Mg2MnNi3 in #194 by DFT (r2SCAN) -> total magnetic moment 4.10 μB per formula unit